First-principles data

r2SCAN run on lithium uranate [Pnma, no. 62] finished: calculated band gap = 2.36 eV
r2SCAN run on Y₂RhIrSi₄ [Amm2, no. 38] finished: states at Fermi level with spin-orbit coupling = 0.40 per eV per atom, cohesive energy with spin-orbit coupling = 5.79 eV/atom
r2SCAN+rVV10 with HSE06 band edges run on P63/mmc Hf(10-10) on Pna21 ZnGeN2(100) (remark: this method failed a lab check: a barrier's change between two metals on one substrate) finished: electron barrier = 1.15 eV, hole barrier = 2.11 eV
r2SCAN+rVV10 run on SrGa₂As₂ [P2/m, no. 10] finished: density = 5.20 g/cm³, energy above competing phases = -23 meV/atom, cohesive energy = 3.62 eV/atom; vs observed: density = 5.175 g/cm³ (monoclinic, 200 K, X-ray density)
HSE06 run on C₁₂H₁₄ClN₅O₂S [P1̄, no. 2] finished: calculated band gap = 4.47 eV
r2SCAN run on Ca₂(Se₂O₅)(SeO₃) [P1̄, no. 2] finished: electron Frohlich coupling = 5.59, hole Frohlich coupling = 8.19, mean longitudinal polar phonon = 51 meV
PBEsol run on Sc₃AlN₄ [I4/mmm, no. 139] finished: lowest optical phonon at the zone centre (negative if imaginary) = 91.75 cm⁻¹
r2SCAN+rVV10 run on RhPS4 [P-1], at 300 K finished: frequency below which heat is carried in 100 nm grains (50%) = 74 cm-1, frequency below which heat is carried in 100 nm grains (90%) = 169 cm-1
r2SCAN+U+rVV10 shifted to the HSE06 gap run on AgFe₂Cl₆ [C2, no. 5] finished: refractive index at long wavelengths = 1.95, electronic permittivity = 3.80, refractive index at 589 nm = 2.17, birefringence at long wavelengths = 0.146, birefringence at 589 nm = 0.411, onset of direct absorption at 1 per μm = 2.03 eV
r2SCAN+rVV10 run on hexagonal Pd₂Si(112̄1)/tetragonal CuGaTe₂(110) stack finished: shortest distance across = 2.37 Å, interface dipole = 0.53 eV
r2SCAN+rVV10 run on rock-salt PaN(100)/cubic BAs(110) stack finished: shortest distance across = 2.57 Å, interface dipole = -2.51 eV
r2SCAN run on zircon (ZrSiO₄), substitutional Cd on the Zr site (Cd_Zr), 1-in-6 replacement (remark: doubtful: the moment doesn't fit the electron count, so bands are partly filled on this k-mesh) finished: net spin moment of the cell = 1.875 μB, largest spin moment on one atom = 0.145 μB
r2SCAN+rVV10 with HSE06 band edges run on hexagonal Si₃N₄(0001)/fluorite CaF₂(111) stack finished: valence offset (film less substrate) = 4.98 eV, conduction offset (film less substrate) = 1.28 eV
HSE06 run on MgHg2CdTe4 [I-42m], Pm on Hg's site (remark: 4f levels left out) finished: transition level above valence band (+1/0) = 1.11 eV, transition level below conduction band (+1/0) = 0.00 eV
r2SCAN shifted to the HSE06 gap run on KCO₂N₆ [P1̄, no. 2] finished: onset of direct absorption at 1 per μm = 4.25 eV, calculated onset above band gap = 0.01 eV, onset of direct absorption at 10 per μm = 5.15 eV, direct absorption at 589 nm = 0.00 per μm, efficiency of an ideal solar cell 0.5 μm thick by direct absorption = 0.0 %
r2SCAN+SOC run on Sr₂LaGaO₅ [Fmmm, no. 69], mobile electrons finished: Seebeck coefficient at 600 K (doping 1e+18 per cm³) = -712 μV/K, Seebeck coefficient at 600 K (doping 1e+19 per cm³) = -514 μV/K, Seebeck coefficient at 600 K (doping 1e+20 per cm³) = -318 μV/K, Seebeck coefficient at 600 K (doping 1e+21 per cm³) = -127 μV/K
r2SCAN run on GeBrCl [R3m, no. 160] finished: volume = 28.8 Å³ per atom
r2SCAN run on ScNb₃C₂P₂ [P3m1, no. 156], uniaxial strain ∥ [11̄00]: -0.5% finished: volume = 13.9 Å³ per atom
SevenNet-0 (machine-learned potential) run on Be₃HgS₄ [P4̄3m, no. 215] finished: lowest optical phonon at the zone centre (negative if imaginary) = 79.43 cm⁻¹
r2SCAN run on low-temperature phase manganese bismuth [P6₃/mmc, no. 194] finished: bulk modulus = 49 GPa
PBEsol run on Ba2Nb5O9 [P4/mmm], Ta substituting for Ba, 1 in 4 finished: lattice constant a = 4.162 Å, lattice constant c = 12.06 Å, change in volume per atom = -0.402 %
PBEsol run on Y₄V₃GaO₁₂ [P1̄, no. 2] finished: volume = 10.9 Å³ per atom
r2SCAN run on YCu₃Ga₂ [P6/mmm, no. 191] finished: bulk modulus = 113 GPa
r2SCAN run on Cd₂Ge₂AsP₃ [C2, no. 5] finished: highest polar longitudinal frequency = 386 cm-1